Simulation summary

PET-OMat-S (machine-learned potential) run on CuNiO2 (space group C2/m), +1% biaxial strain in the (001) plane (remark: without LO-TO splitting) finished: top optical phonon = 532 cm-1
r²SCAN+rVV10 run on Y3AlC3 (space group Pmma) finished: states at the Fermi level per eV per atom of its element (Y 4d) = 0.40, states at the Fermi level per eV per atom of its element (Al 3p) = 0.25, states at the Fermi level per eV per atom of its element (C 2p) = 0.14
r²SCAN+rVV10 with HSE06 band edges run on defect chalcopyrite CdAl2Te4 (space group I-4), Cd vacancy finished: zero phonon line (electron capture at charge -1) = 1.51 eV, relaxation energy (electron capture at charge -1) = 0.25 eV, mean phonon energy (electron capture at charge -1) = 26 meV, classical barrier to nonradiative capture (electron capture at charge -1) = 1.57 eV, emission peak if radiative (electron capture at charge -1) = 1.26 eV, emission width at 300 K (electron capture at charge -1) = 0.28 eV
r2SCAN run on CaPrSi3 (space group Cmcm) finished: density = 3.97 g/cm³, energy above competing phases = 83 meV/atom, states at Fermi level = 0.48 per eV per atom
PBEsol run on Zn8S5Se2Te (space group P3m1), -1.5% biaxial strain in the (0001) plane finished: volume = 20.5 Å³/atom
r2SCAN run on Pb2ZrTiO6 (space group P4mm) finished: highest mode slope = 6.2 cm-1/GPa, highest mode Gruneisen parameter = 0.77, bulk modulus = 96 GPa; vs expt.: PbZr0.5Ti0.5O3 (alloy): bulk modulus 76 GPa (ceramic, sample possibly porous)
HSE06 run on MoRhPt (space group I4mm) finished: density of states within about 0.2 eV of the Fermi level = 0.624 states/eV per atom, mean Fermi velocity = 6.127 10⁵ m/s
r²SCAN with HSE06 band edges run on Zr5Ti7O24 (space group Pc), Nb on Zr's site, site 2a at 0 0.08 0 finished: zero phonon line (hole capture at charge 0) = 4.09 eV, mean phonon energy (hole capture at charge 0) = 84 meV, emission peak if radiative (hole capture at charge 0) = 3.29 eV
r²SCAN+rVV10 shifted to the HSE06 gap run on K2C4O2S2·2H2O (space group P2_1/c) finished: calculated onset above band gap = 0.00 eV, onset of direct absorption at 10 per μm = 2.06 eV, efficiency of an ideal solar cell 0.5 μm thick by direct absorption = 22.8 %
r²SCAN+rVV10 run on MnNb3Se6 (space group P6_322), neutral vacancy on the Se sublattice, Se-rich finished: defect formation energy = 3.57 eV
r²SCAN+U run on MnHf4(PO4)6 (space group R-3) finished: effective density of valence states at 300 K = 5.6e+20 per cm³, distance to the next valence band of its spin = 0.00 eV, distance to the valence top of the other spin = 0.00 eV
r²SCAN with HSE06's shift run on a-SiCNH (atomic ratio Si:C:N:H = 29:36:9:26, 1.934 g/cm3) (remark: a learned potential made the glass; this method failed a lab check: refractive index) finished: refractive index at 633 nm = 2.101